{"compound": "Sn2Ti5Zr", "space_group": "Pmm2", "method": "DFT (r2SCAN)", "mean interatomic distance between zirconium and its 12 nearest neighbouring atoms [Å]": 3.018}